With PBEsol, we obtain for cubic EuCd (#221) a plasma energy (carriers by spin, each) of 2.4 eV, a states at Fermi level (carriers by spin, each) of 0.43 per eV per atom, an electron phonon coupling lambda (carriers by spin, each) of 0.18 and a transport electron phonon coupling (carriers by spin, each) of 0.21.
With PBEsol with spin–orbit coupling, we obtain for hexagonal Ca₂PtGe₃ (#191) a plasma energy (a) of 2.5 eV and a plasma energy (c) of 3.7 eV.
Calculations on hexagonal LaPdPb (#189) with PBEsol with spin–orbit coupling yield a plasma energy of 2.2 eV, a root mean square Fermi speed of 0.37 ×10⁶ m/s, a coupling weighted logarithmic mean phonon energy of 9.4 meV, a coupling weighted root mean square phonon energy of 11 meV, a lambda times mean square phonon energy of 21 meV² and a phonon energy below which half of lambda lies of 9.4 meV.
With r2SCAN, we obtain for BaIrCuAl5 (Imm2) a plasma energy (a) of 5.5 eV, a plasma energy (b) of 3.5 eV and a plasma energy (c) of 3.8 eV.
Calculations on orthorhombic Zr₂ZnN (#63) with r2SCAN yield a plasma energy of 3.2 eV, a root mean square Fermi speed of 0.35 ×10⁶ m/s, a coupling weighted logarithmic mean phonon energy of 17 meV, a coupling weighted root mean square phonon energy of 27 meV, a lambda times mean square phonon energy of 470 meV² and a phonon energy below which half of lambda lies of 18 meV.
Calculations on hexagonal ZrRu₂ (#194) with r2SCAN yield a plasma energy (a) of 2.6 eV and a plasma energy (c) of 3.4 eV.
With r2SCAN, we obtain for tetragonal Y₄ZrN₅ (#87) a plasma energy (a) of 3.9 eV and a plasma energy (c) of 4.2 eV.
Calculations on hexagonal YRh₂Si (#194) with r2SCAN yield a plasma energy of 3.1 eV, a root mean square Fermi speed of 0.49 ×10⁶ m/s, a states of both spins at Fermi level of 0.27 per eV per atom, an electron phonon coupling lambda of 0.30, a transport electron phonon coupling of 0.32 and a phonon energy below which half of the transport coupling lies of 15 meV.
Calculations on trigonal La₃As₂Te (#164) with PBEsol with spin–orbit coupling yield a plasma energy of 3.1 eV, a root mean square Fermi speed of 0.62 ×10⁶ m/s, a states of both spins at Fermi level of 0.28 per eV per atom, an electron phonon coupling lambda of 0.16, a transport electron phonon coupling of 0.19 and a phonon energy below which half of the transport coupling lies of 16 meV.
With PBEsol, we obtain for Ca3Pd2Ga2 (Pbcm) a plasma energy (a) of 1.5 eV, a plasma energy (b) of 3.0 eV and a plasma energy (c) of 2.0 eV.
With r2SCAN, we obtain for Mo2C (R-3m) a plasma energy of 6.1 eV, a root mean square Fermi speed of 0.61 ×10⁶ m/s, a coupling weighted logarithmic mean phonon energy of 25 meV, a coupling weighted root mean square phonon energy of 35 meV, a lambda times mean square phonon energy of 640 meV² and a phonon energy below which half of lambda lies of 23 meV.
With r2SCAN, we obtain for Tb4CoCd (F-43m) a plasma energy of 1.9 eV, a root mean square Fermi speed of 0.23 ×10⁶ m/s, a states of both spins at Fermi level of 0.66 per eV per atom, an electron phonon coupling lambda of 0.50, a transport electron phonon coupling of 0.51 and a phonon energy below which half of the transport coupling lies of 8.8 meV.